First-principles data

| Crystal | Symmetry | System | Method | Remark | Result |
|---|---|---|---|---|---|
| Rb2SnBrCl5 | I4mm | - | r²SCAN+rVV10 | - | electron effective mass in the ab plane 0.49 mₑ; effective electron mass in the c direction 0.42 mₑ |
| SrAg2Au4 | I4/mmm | - | r2SCAN | - | main component Vzz of the EFG tensor at Sr 0.65 ×10²¹ V/m²; EFG asymmetry parameter η at the Sr site 0.00; Sr quadrupolar coupling constant CQ (absolute value) 4.80 MHz; highest Sr NQR frequency 0.800 MHz; EFG asymmetry parameter η at the Ag site 0.00 |
| MoAl4 | I4/m | - | r2SCAN | - | ρλ along the c-axis 24.76 10⁻¹⁶ Ω m² |
| orthorhombic YAlO3 | - | oxygen-site vacancy (V_O), direct coordinates 0.48 0.25 0.58, Wyckoff symbol 4c | HSE06 | further charges may be stable | (+/2+) thermodynamic transition level above the valence band edge 3.49 eV; (+/2+) thermodynamic transition level below the conduction band edge 3.94 eV; (0/+) thermodynamic transition level above the valence band edge 4.13 eV; (0/+) thermodynamic transition level below the conduction band edge 3.30 eV; (-/0) thermodynamic transition level above the valence band edge 6.62 eV; (-/0) thermodynamic transition level below the conduction band edge 0.81 eV |
| Ba3IrPt | R-3m | - | r²SCAN+rVV10 | - | plasma energy 2.28 eV; root mean square (RMS) electron velocity on the Fermi surface 3.92 ×10⁵ m/s; ρλ 39.7 ×10⁻¹⁶ Ω m²; smallest principal plasma frequency 0.95 eV; maximum Drude plasma frequency 2.71 eV; best-axis ρλ 28.3 ×10⁻¹⁶ Ω m² |
| Ti2Ta2NbC5 | R3m | - | r2SCAN | with spin-orbit coupling | E_hull (compound itself excluded from the hull) 41 meV per atom |
| Rb2GaTe3O12 | R-3m | - | r2SCAN | - | plasma energy 1.08 eV; root mean square (RMS) electron velocity on the Fermi surface 1.40 ×10⁵ m/s; ρλ 60.3 ×10⁻¹⁶ Ω m²; smallest principal plasma frequency 0.85 eV; maximum Drude plasma frequency 1.45 eV; best-axis ρλ 35.9 ×10⁻¹⁶ Ω m² |
| In2SeS | P2/m | 1:1 superlattice | PBEsol | doubtful: it relaxed to a cell whose proportions differ from the given one's by over 8% | hole eff. mass (directional harmonic avg.) 0.288 mₑ; largest normal-mode wavenumber at the simulation cell's Brillouin-zone center 299.5 cm⁻¹; median photon energy hν for optical transitions 3.273 eV |
| Sb2RuFeO6 | Cm | - | BLYP | doubtful: it includes the strain energy of another functional's geometry | E_f -1.04 eV per atom |
| PbCd5S2Se4 | Cm | neutral lead self-interstitial (Pb_i), 36-atom simulation cell, with respect to the elemental phases | LDA | doubtful: it includes the strain energy of another functional's geometry | ΔEf 1.32 eV |
| GaAlNSb | Pmn2_1 | - | PBEsol | - | E_f -0.20 eV per atom |
| Zr2CrCoIr2Al2 | P-4m2 | - | r2SCAN | - | small-sphere absorption in water over the 400–700 nm range 8.3 μm²/μm³; small-sphere absorption in water over the 700–1350 nm range 3.3 μm²/μm³ |
| ScFeC | P4_2/mmc | double counting: fixed, bands: pbesol, kelvin: 600 | PBEsol+DMFT at 600 K with a fixed double counting, paramagnetic | - | PM-state E_gap (DMFT) 0.0 eV; mass renormalisation factor within DMFT 2.50; DMFT electronic specific heat coefficient per formula unit 19.3 mJ/(mol K²); maximum single-axis long-lived local moment of the paramagnetic phase from DMFT 1.10 Bohr magnetons; max. local √⟨m_z²⟩ (DMFT) 1.99 Bohr magnetons |
| K2CuAuI6 | I4/mmm | - | AM05 | - | electron band mass 0.35 mₑ |
| CaFeCoSi2 | I-4m2 | - | r2SCAN | - | bulk modulus B 103 GPa |
| Au2Sn2O3 | P4/nmm | - | r²SCAN+rVV10 | - | E_f -1.02 eV per atom |